Formula, Symmetry, Functional, Result
Hf₃Rh₂Si₃, Cmcm, r2SCAN meta-GGA, energy above hull (E_hull) 14 meV/atom; cohesive energy E_c 6.54 eV/atom; electronic density of states at the Fermi level N(E_F) 0.55 per eV per atom; bare electronic specific heat coefficient γ 10.32 mJ/(mol K²); mass density 10.63 g/cm³; formation energy per atom including spin-orbit coupling -1.041 eV/atom
Y₃CuZn, Cmcm, r2SCAN meta-GGA, energy above hull (E_hull) 38 meV/atom; cohesive energy E_c 3.77 eV/atom; electronic density of states at the Fermi level N(E_F) 0.72 per eV per atom; bare electronic specific heat coefficient γ 8.45 mJ/(mol K²); mass density 5.45 g/cm³
La₈CoAu₂, C2/m, r2SCAN meta-GGA, energy above hull (E_hull) 48 meV/atom; cohesive energy E_c 4.23 eV/atom; electronic density of states at the Fermi level N(E_F) 0.98 per eV per atom; bare electronic specific heat coefficient γ 25.3 mJ/(mol K²); mass density 7.24 g/cm³; formation energy per atom including spin-orbit coupling -0.331 eV/atom
Ba₂La₃Ti₂Nb₂O₁₅, P3̄c1, r²SCAN+U, energy above hull (E_hull) 10 meV/atom; electronic density of states at the Fermi level N(E_F) 0.04 per eV per atom; bare electronic specific heat coefficient γ 2.4 mJ/(mol K²); mass density 6.24 g/cm³
Ru₄CuAl₅, P4/mmm, r2SCAN meta-GGA, energy above hull (E_hull) 40 meV/atom; cohesive energy E_c 5.37 eV/atom; electronic density of states at the Fermi level N(E_F) 0.60 per eV per atom; bare electronic specific heat coefficient γ 14.0 mJ/(mol K²); mass density 7.57 g/cm³
SmFeSi, P4/nmm, r2SCAN meta-GGA, energy above hull (E_hull) 62 meV/atom; electronic density of states at the Fermi level N(E_F) 0.68 per eV per atom; bare electronic specific heat coefficient γ 4.83 mJ/(mol K²); mass density 6.82 g/cm³; total magnetic moment without the 4f contribution 0.00 μB per formula unit
NiCuAu, Cmcm, r2SCAN meta-GGA, energy above hull (E_hull) 87 meV/atom; cohesive energy E_c 3.94 eV/atom; electronic density of states at the Fermi level N(E_F) 0.58 per eV per atom; bare electronic specific heat coefficient γ 4.08 mJ/(mol K²); mass density 13.42 g/cm³; formation energy per atom including spin-orbit coupling 0.034 eV/atom
Ni₉GeAs₂, P4/mmm, r2SCAN meta-GGA, energy above hull (E_hull) 49 meV/atom; cohesive energy E_c 4.45 eV/atom; electronic density of states at the Fermi level N(E_F) 0.70 per eV per atom; bare electronic specific heat coefficient γ 19.9 mJ/(mol K²); mass density 9.33 g/cm³
Ra₂SrOsO₆, I4/m, r2SCAN meta-GGA, energy above hull (E_hull) 0.0 meV/atom; cohesive energy E_c 5.39 eV/atom; electronic density of states at the Fermi level N(E_F) 0.55 per eV per atom; bare electronic specific heat coefficient γ 13.0 mJ/(mol K²); mass density 8.48 g/cm³; formation energy per atom including spin-orbit coupling -2.406 eV/atom
La6P3SeS2, C2/m, r²SCAN+rVV10, energy above hull (E_hull) 3 meV/atom; cohesive energy E_c 5.91 eV/atom; electronic density of states at the Fermi level N(E_F) 0.37 per eV per atom; bare electronic specific heat coefficient γ 10.4 mJ/(mol K²); mass density 5.49 g/cm³
Ti₃VIn₂, Cmmm, r2SCAN meta-GGA, energy above hull (E_hull) 50 meV/atom; cohesive energy E_c 4.09 eV/atom; electronic density of states at the Fermi level N(E_F) 0.49 per eV per atom; bare electronic specific heat coefficient γ 6.96 mJ/(mol K²); mass density 6.46 g/cm³
Sr₂LaCoMnO₇, Cm, r²SCAN+U, energy above hull (E_hull) 31 meV/atom; electronic density of states at the Fermi level N(E_F) 0.11 per eV per atom; bare electronic specific heat coefficient γ 3.1 mJ/(mol K²); mass density 6.06 g/cm³
Sc₄Pd₂PtAg, R3̄m, r2SCAN meta-GGA, energy above hull (E_hull) 14 meV/atom; cohesive energy E_c 4.97 eV/atom; electronic density of states at the Fermi level N(E_F) 0.57 per eV per atom; bare electronic specific heat coefficient γ 10.80 mJ/(mol K²); mass density 7.89 g/cm³; formation energy per atom including spin-orbit coupling -0.856 eV/atom
Ca₂CuGe₃, Pmm2, r2SCAN meta-GGA, energy above hull (E_hull) 40 meV/atom; cohesive energy E_c 3.84 eV/atom; electronic density of states at the Fermi level N(E_F) 0.27 per eV per atom; bare electronic specific heat coefficient γ 3.84 mJ/(mol K²); mass density 4.65 g/cm³
Sr₂Cu₂Zn₁₅, R3̄m, r2SCAN meta-GGA, energy above hull (E_hull) 55 meV/atom; cohesive energy E_c 1.93 eV/atom; electronic density of states at the Fermi level N(E_F) 0.33 per eV per atom; bare electronic specific heat coefficient γ 14.8 mJ/(mol K²); mass density 6.91 g/cm³
Sc₂ZrAu₃, P2/m, r2SCAN meta-GGA, energy above hull (E_hull) 45 meV/atom; cohesive energy E_c 4.73 eV/atom; electronic density of states at the Fermi level N(E_F) 0.72 per eV per atom; bare electronic specific heat coefficient γ 10.14 mJ/(mol K²); mass density 10.96 g/cm³; formation energy per atom including spin-orbit coupling -0.766 eV/atom